{"formula": "galena (PbS)", "sg": "Fm-3m", "xc": "PBEsol", "volume of the conventional unit cell [Å³]": 205.8, "number of atoms in the cell": 8}
{"formula": "CdSn2ZnO4", "sg": "Imm2", "xc": "r²SCAN+D3(BJ)", "cell volume V [Å³]": 263.0, "number of atoms in the cell": 16, "volume per atom [Å³]": 16.44}
{"formula": "SrMgS2O8", "sg": "P-3m1", "xc": "MACE-MPA-0 (machine-learned potential)", "cell volume (Z = 1) [Å³]": 165.3, "volume per atom [Å³]": 13.78}
{"formula": "Nb3Mo2Rh", "sg": "Cmmm", "xc": "MACE-MPA-0 (machine-learned potential)", "unit cell volume [Å³]": 399.1, "number of atoms in the cell": 24}
{"formula": "TiGe2O6", "sg": "P-31m", "xc": "r²SCAN+rVV10", "volume of the unit cell (Z = 1) [Å³]": 85.68}
{"formula": "Gd2Ge2WSiO12", "sg": "P312", "xc": "r²SCAN+U", "unit cell volume [Å³]": 212.0, "number of atoms in the cell": 18}
{"formula": "Ga4N3Sb", "sg": "P3m1", "xc": "PET-OMat-S (machine-learned potential)", "unit cell volume (Z = 1) [Å³]": 134.8}
{"formula": "Zr6NiSe2", "sg": "P-62m", "xc": "r2SCAN", "unit-cell volume (9 atoms) [Å³]": 175.1}
{"formula": "YZrAs", "sg": "I4/mmm", "xc": "PET-OMat-S (machine-learned potential)", "conventional cell volume [Å³]": 267.7, "number of formula units Z": 4, "volume per atom [Å³]": 22.31}
{"formula": "CaP2", "sg": "P2_1/m", "xc": "MACE-MPA-0 (machine-learned potential)", "unit cell volume (Z = 2) [Å³]": 123.4}
{"formula": "C10H9BrCuNS", "sg": "P-1", "xc": "r²SCAN+rVV10", "cell volume [Å³]": 510.6, "number of formula units Z": 2}
{"formula": "NaInSnF6", "sg": "P312", "xc": "PET-OMat-S (machine-learned potential)", "volume of the conventional unit cell (Z = 1) [Å³]": 172.0, "volume per atom [Å³]": 19.11}
{"formula": "Pb2AuCuS2F2", "sg": "P-4m2", "xc": "LAK", "unit cell volume [Å³]": 151.2, "number of formula units Z": 1}
{"formula": "Sr3ZnON2", "sg": "P4/mmm", "xc": "r2SCAN", "cell volume V (Z = 1) [Å³]": 128.9}
{"formula": "TaVOs", "sg": "I4mm", "xc": "r2SCAN", "cell volume [Å³]": 89.94, "number of formula units Z": 2, "volume per atom [Å³]": 14.99}
{"formula": "PbHgSTe", "sg": "Pmm2", "xc": "PBEsol", "remark": "doubtful: it relaxed to a cell whose proportions differ from the given one's by over 8%", "unit cell volume [Å³]": 276.6, "number of formula units Z": 2, "volume per atom [Å³]": 34.57}
{"formula": "Gd3Te4", "sg": "C2/m", "xc": "r2SCAN", "conventional cell volume (14 atoms) [Å³]": 478.8}
{"formula": "V2MoO8", "sg": "Cm", "xc": "HSE06", "remark": "doubtful: it relaxed to a cell whose proportions differ from the given one's by over 8%", "conventional cell volume (Z = 2) [Å³]": 312.9, "volume per atom [Å³]": 14.22}
{"formula": "CaLu2S4", "sg": "Imma", "xc": "r2SCAN", "unit cell volume (Z = 4) [Å³]": 672.3}
{"formula": "V4N3", "sg": "I4/mmm", "xc": "r2SCAN", "conventional cell volume [Å³]": 131.3, "number of atoms in the cell": 14, "volume per atom [Å³]": 9.376}
{"formula": "SrPd2AuSb", "sg": "P4/nmm", "xc": "r2SCAN", "conventional cell volume [Å³]": 223.9, "number of atoms in the cell": 10}
{"formula": "Cu3TiSe4", "sg": "P-43m", "xc": "r2SCAN", "volume of the conventional unit cell (Z = 1) [Å³]": 178.2}
{"formula": "strontium zirconium trioxide (SrZrO3)", "sg": "C2/m", "xc": "r²SCAN+D3(BJ)-ATM", "unit-cell volume (20 atoms) [Å³]": 304.5, "volume per atom [Å³]": 15.22}
{"formula": "BaSr2O3", "sg": "P-3m1", "xc": "r2SCAN", "unit-cell volume [Å³]": 110.9, "number of atoms in the cell": 6, "volume per atom [Å³]": 18.48}
{"formula": "Sn2SiGeO8", "sg": "Immm", "xc": "PBEsol", "conventional cell volume [Å³]": 248.8, "number of formula units Z": 2}
{"formula": "Ba6Y2CoTa3O18", "sg": "R-3", "xc": "r²SCAN+rVV10", "cell volume (hexagonal axes, Z = 3) [Å³]": 1332}
{"formula": "Pb2CdSe3", "sg": "P-3m1", "xc": "HSE06", "volume of the unit cell (6 atoms) [Å³]": 162.7, "volume per atom [Å³]": 27.12}
{"formula": "TaPt6Ga", "sg": "P4/mmm", "xc": "PET-OMat-S (machine-learned potential)", "volume of the unit cell (8 atoms) [Å³]": 125.6}
{"formula": "germanium(II) sulfide (GeS)", "sg": "P-3c1", "xc": "optB86b-vdW", "cell volume (Z = 28) [Å³]": 1252}
{"formula": "wurtzite manganous sulfide", "xc": "r2SCAN", "volume of the unit cell [Å³]": 85.60, "number of formula units Z": 2}
{"formula": "K2AgLuCl6", "sg": "Fm-3m", "xc": "HSE06", "unit cell volume [Å³]": 1187, "number of atoms in the cell": 40}
{"formula": "Sc2GaAl3N6", "sg": "Cm", "xc": "PBE", "unit-cell volume (Z = 2) [Å³]": 235.6}